DFT results

With HSE06+D3, we obtain for K3P in P6_3/mmc a magnetic moment of 0.00 μB per formula unit. With PBEsol, we obtain for GaCrF5 in Immm (remark: other calculations of this phase find no net moment) a magnetic moment of 4.00 μB per formula unit. Calculations on NaTaO2 in P63/mmc with r2SCAN yield a magnetic moment of 0.00 μB per formula unit. Calculations on Zn2Mn2N in P4/mmm with PBEsol (remark: doubtful; other calculations of this phase find no net moment) yield a magnetic moment of 4.24 μB per formula unit. With r2SCAN, we obtain for Ag2Cs4F13 in Cmmm a magnetic moment of 3.00 μB per formula unit. With HSE06, we obtain for Ga2Pd2U in I4/mmm a magnetic moment of 0.00 μB per formula unit. With r2SCAN+rVV10, we obtain for SnSr3I2 in C2/m a magnetic moment of 0.00 μB per formula unit. With LAK, we obtain for Sn3Y5 in P6_3/mcm a magnetic moment of 0.00 μB per formula unit. Calculations on Ni2V4MoO15 in C2/m with r2SCAN+U+rVV10 (remark: the magnetic order is undecided) yield a magnetic moment of 0.00 μB per formula unit. Calculations on Pd6Bi3Sb in Pmm2 with r2SCAN yield a magnetic moment of 0.00 μB per formula unit. With r2SCAN, we obtain for LaPb3O in P4/nmm a magnetic moment of 0.00 μB per formula unit. With TM, we obtain for CrSb2Se6 in R3 (remark: another spin order may be lower) a magnetic moment of 2.16 μB per formula unit.